Formula	Space group	Theory	Result
Sm(CN2)Cl	P21/m	r2SCAN	volume of the conventional unit cell (10 atoms) 148.9 Å³
α-quartz SiO2	P3221	PBEsol	volume of the conventional unit cell 116.1 Å³; number of atoms in the cell 9
Nowotny–Juza lithium zinc phosphide	-	PBEsol	volume of the conventional unit cell (12 atoms) 183.7 Å³
GaTlF6	R-3, No. 148	SevenNet-0 (machine-learned potential)	volume of the conventional unit cell (hexagonal axes) 353.5 Å³; number of atoms in the cell 24
AlTiIrW	F-43m, No. 216	OFR2	volume of the conventional unit cell 238.4 Å³; number of atoms in the cell 16
NbMoVCrC2	P4mm	PBEsol	volume of the conventional unit cell 67.63 Å³; number of atoms in the cell 6
Nb2SeS	Cm, No. 8	r2SCAN	volume of the conventional unit cell (32 atoms) 537.0 Å³
AlGaZnO4	Imma, No. 74	r2SCAN	volume of the conventional unit cell (28 atoms) 276.4 Å³
Cr4Mo2V3	P-3m1, No. 164	MACE-MPA-0 (machine-learned potential)	volume of the conventional unit cell (Z = 1) 118.3 Å³
niobium monophosphide	I41md, No. 109	SevenNet-l3i5 (machine-learned potential)	volume of the conventional unit cell 129.0 Å³; number of formula units Z 4
tetragonal zircon BiVO4	I41/amd	r2SCAN	volume of the conventional unit cell 343.7 Å³; number of atoms in the cell 24; volume per atom 14.32 Å³
B3O4F	Pna21, No. 33	r2SCAN	volume of the conventional unit cell (Z = 4) 250.9 Å³; volume per atom 7.840 Å³
Al9Co3Nd2	Cmcm, No. 63	PBE	volume of the conventional unit cell 920.1 Å³; number of formula units Z 4
Tl6AsSbO6	Cm, No. 8	PBE	volume of the conventional unit cell (Z = 2) 651.1 Å³; volume per atom 23.25 Å³
SnTiZrS6	R3, No. 146	r²SCAN+D3(BJ)	volume of the conventional unit cell (hexagonal axes) 587.5 Å³; number of atoms in the cell 27; volume per atom 21.76 Å³
VO(OH)	Pc	r²SCANh	volume of the conventional unit cell 65.84 Å³; number of atoms in the cell 8
Sn3Co2RuSc3	P-62m, No. 189	PBEsol	volume of the conventional unit cell (Z = 1) 156.1 Å³
ZnHg3Mg2S6	P3m1, No. 156	PBEsol	volume of the conventional unit cell 281.2 Å³; number of formula units Z 1
TiZrBa2O6	Fm-3m, No. 225	PBE+U	volume of the conventional unit cell (40 atoms) 566.7 Å³
CoRh	R-3m, No. 166	PBEsol	volume of the conventional unit cell (hexagonal axes) 72.84 Å³; number of formula units Z 3; volume per atom 12.14 Å³
cesium trichlorotitanate(III)	Imm2, No. 44	r2SCAN	volume of the conventional unit cell 1133 Å³; number of formula units Z 8
Mo2Cr2ZrHf	Imm2, No. 44	r2SCAN	volume of the conventional unit cell 197.6 Å³; number of formula units Z 2
Nb3SrBa2O9	P4/mmm, No. 123	SevenNet-l3i5 (machine-learned potential)	volume of the conventional unit cell (15 atoms) 211.9 Å³; volume per atom 14.13 Å³
FeCr3W2	Amm2, No. 38	PBEsol	volume of the conventional unit cell 152.4 Å³; number of atoms in the cell 12